Simulation summary

DFT (PBE) predicts that V₂Co₆P₃ (space group #59) has a volume of the unit cell (Z = 2) of 244.2 Å³. DFT (r2SCAN) predicts that Ba₂PtAgZn (space group #11) has a unit cell volume of 304.7 Å³ and a number of formula units Z of 2. B3LYP predicts that AuCd2GaTe4 (space group I-42m) has a conventional cell volume (16 atoms) of 552.0 Å³. DFT (r2SCAN) gives Ta₄Ga₂C₃ (space group #194) a volume of the conventional unit cell of 243.9 Å³ and a number of formula units Z of 2.